Computed values

r²SCAN predicts that In3Ge2 [P-3] has a volume per atom of 25.2 Å^3/atom.

r²SCAN+rVV10 gives CuAs7PS7Br [P21/c] a first-neighbor distance r(P–S) of 2.09 Å, a first-neighbor distance r(Cu–P) of 2.18 Å, a first-neighbor distance r(As–S) of 2.23 Å and a first-neighbor distance r(Cu–Br) of 2.49 Å.